Calculated properties

| Compound | Space group | Case | Method | Remark | Result |
|---|---|---|---|---|---|
| tetragonal AgMg2InS4 | I-42m | missing Ag atom (V_Ag) | r2SCAN with HSE06 band edges | further charges may be stable | unpaired-spin count for q = +1 0.00; unpaired-spin count for q = 0 1; unpaired-spin count for q = -1 0.00 |
| Ba3Hf2O7 | I4/mmm | Al on Hf's site | r2SCAN with HSE06 band edges | further charges may be stable | unpaired-spin count for q = 0 1; unpaired-spin count for q = -1 0.00 |
| I-copper tungsten sulfide | - | Nb replacing W (Nb_W) | r2SCAN+rVV10 with HSE06 band edges | - | unpaired-spin count for q = 0 1; unpaired-spin count for q = -1 0.00 |
| monoclinic ScGa7N8 | Cm | missing N atom (V_N), site at 0.76 0 0.65, multiplicity 2, Wyckoff letter a | r2SCAN with HSE06 band edges | further charges may be stable | unpaired-spin count for q = +3 0.00; unpaired-spin count for q = +2 1; unpaired-spin count for q = +1 0.00; unpaired-spin count for q = 0 1; unpaired-spin count for q = -1 0.00 |
| monoclinic Ba2GeTe2Se2 | P21/m | F replacing Te (F_Te), 2e site (0.61, 0.25, 0.91) | r2SCAN+rVV10 with HSE06 band edges | - | unpaired-spin count for q = +1 0.00; unpaired-spin count for q = 0 1; unpaired-spin count for q = -1 0.00 |
| monoclinic CaAl2O4 (calcium monoaluminate) | P21/m | O self-interstitial (O_i) | r2SCAN with HSE06 band edges | further charges may be stable | unpaired-spin count for q = +1 1; unpaired-spin count for q = 0 0.00; unpaired-spin count for q = -1 1; unpaired-spin count for q = -2 0.00 |
| KNd(SO4)2·H2O | P21/c | K vacancy | r2SCAN with HSE06 band edges | further charges may be stable | unpaired-spin count for q = 0 1; unpaired-spin count for q = -1 0.00 |
| melilite-type Ba2ZnGe2O7 | - | Al replacing Zn (Al_Zn) | r2SCAN with HSE06 band edges | - | unpaired-spin count for q = +1 0.00; unpaired-spin count for q = 0 1; unpaired-spin count for q = -1 0.00 |
| β-Cs2I4O11 | - | Na replacing Cs (Na_Cs), 4e site (0.12, 0.25, 0.06) | r2SCAN with HSE06 band edges | - | unpaired-spin count for q = +4 2; unpaired-spin count for q = 0 0.00; unpaired-spin count for q = -2 0.00 |
| rhombohedral NaBa3TaO6 | R-3c | missing Ta atom (V_Ta) | r2SCAN with HSE06 band edges | further charges may be stable | unpaired-spin count for q = -5 0.00 |
| trigonal BaBi2O6 | P-31m | O self-interstitial (O_i) | r2SCAN with HSE06 band edges | - | unpaired-spin count for q = +4 0.00; unpaired-spin count for q = +3 1; unpaired-spin count for q = +2 0.00; unpaired-spin count for q = +1 1; unpaired-spin count for q = 0 0.00 |
| hexagonal Sr4Nb2O9 | P63/m | missing Sr atom (V_Sr), Wyckoff position 4f (1/3, 2/3, 0.14) | r2SCAN with HSE06 band edges | further charges may be stable | unpaired-spin count for q = +2 0.00; unpaired-spin count for q = 0 0.00; unpaired-spin count for q = -1 1; unpaired-spin count for q = -2 0.00 |